First-principles data

| crystal | space group | functional | net magnetization [μB/atom] |
|---|---|---|---|
| Ca2CoO4 | P21/c | r²SCAN+U | 0.00 |
| Cu2NiO2 | C2/c | r²SCAN+U | 0.00 |
| TiPoO4 | P2/c | r²SCANh | 0.00 |
| AcAg2F6 | C2/m | DFT (r2SCAN) | 0.11 |